DFT results

Compound; Symmetry; Method; Result
PtSeTe; P3m1; PET-OMat-S (machine-learned potential); volume of the unit cell (3 atoms) 70.52 Å³
NTaZr3; Pm-3m, no. 221; PBEsol; "unit cell volume 88.11 Å³; number of formula units Z 1; volume per atom 17.62 Å³"
Cr2N; P4_2/mnm, no. 136; MACE-MPA-0 (machine-learned potential); "unit cell volume 57.67 Å³; number of formula units Z 2; volume per atom 9.612 Å³"
B1 InN; -; LDA; "unit cell volume 99.44 Å³; number of formula units Z 4"
AuSi3Sr; I4mm, no. 107; LDA; "unit-cell volume 185.7 Å³; number of atoms in the cell 10"
Zn2As2O7; C2/m; SevenNet-l3i5 (machine-learned potential); conventional cell volume (22 atoms) 274.4 Å³
CN4Sc3ThZr; Cm, no. 8; r²SCAN; "unit cell volume 263.0 Å³; number of atoms in the cell 20; volume per atom 13.15 Å³"
FeHV; Pmma, no. 51; r²SCAN; "unit cell volume (Z = 2) 53.70 Å³; volume per atom 8.950 Å³"
CuF6Sb; Fm-3m, no. 225; LDA; "volume of the conventional unit cell 495.7 Å³; number of atoms in the cell 32; volume per atom 15.49 Å³"
LaS2Y; R3m, no. 160; PET-OMat-S (machine-learned potential); conventional cell volume (hexagonal axes, Z = 3) 282.8 Å³
ZrNiSi; Pnma; r²SCAN; "unit cell volume 178.2 Å³; number of formula units Z 4"
hexagonal GeO2; -; MACE-MPA-0 (machine-learned potential); "conventional cell volume (9 atoms) 129.3 Å³; volume per atom 14.37 Å³"
EuF3; Pnma; HSE06+D3; "unit-cell volume 201.3 Å³; number of formula units Z 4"
CrRh6Zn5; Cmmm, no. 65; r²SCAN; unit-cell volume (24 atoms) 319.7 Å³
Mo2Sb3; C2/m; r²SCAN; "cell volume 425.0 Å³; number of atoms in the cell 20"
ordered Hg0.5Cd0.5F2; Pmc2_1, no. 26; optB86b-vdW; "unit cell volume (12 atoms) 152.8 Å³; volume per atom 12.73 Å³"
Co4FeY; Cmmm, no. 65; r²SCAN; "unit cell volume 168.8 Å³; number of formula units Z 2"
O7SbTb3; Cmcm, no. 63; r²SCAN; "volume of the conventional unit cell 587.8 Å³; number of formula units Z 4; volume per atom 13.36 Å³"
Ba2Se6SnTi; Fm-3m, no. 225; HSE06; unit cell volume (Z = 4) 1104 Å³
pyrite-type MgO2; -; r²SCAN+rVV10; "cell volume V 112.0 Å³; number of formula units Z 4"
AuCaLiSn; F-43m, no. 216; PBEsol; unit cell volume (16 atoms) 317.9 Å³
fluorite CaF2; -; r²SCAN; unit-cell volume (Z = 4) 162.0 Å³
ordered Cd0.5Zn0.5S; P3m1, no. 156; PET-OMat-S (machine-learned potential); unit cell volume (12 atoms) 277.3 Å³
AuSe3SrY; P2_1/m, no. 11; PET-OMat-S (machine-learned potential); cell volume V (12 atoms) 317.3 Å³